First-principles data

At the r²SCAN level, delta1-MoN shows a Δa/a (%) per 1% ΔV/V of 0.38 and a percent c-axis strain at 1% volumetric strain of 0.24.